Computed values

crystal	space group	functional	result
ScTiSn	P4/nmm	r2SCAN meta-GGA	log moment slope with log volume 0.82; hydrostatic bulk modulus 86.8 GPa
K<sub>2</sub>CuV<sub>2</sub>O<sub>6</sub>(O<sub>2</sub>)	P2<sub>1</sub>	r2SCAN+U	shear modulus 15 GPa; Young's modulus 40 GPa
Sc3Rh2Si4	Pnma	r2SCAN meta-GGA	electrons per atom (filled shells, Sc 3d) 1.9; band centre from the Fermi level (filled shells, Sc 3d) -2.11 eV; electrons per atom (filled shells, Rh 4d) 8.4; band centre from the Fermi level (filled shells, Rh 4d) -3.32 eV; electrons per atom (filled shells, Si 3p) 3.0; band centre from the Fermi level (filled shells, Si 3p) -3.58 eV
Mg<sub>5</sub>GaSn<sub>6</sub>	Cmmm	r2SCAN meta-GGA	mean Bader basin volume (Mg) 7.8 Å³; mean Bader basin volume (Ga) 22.8 Å³; mean Bader basin volume (Sn) 36.4 Å³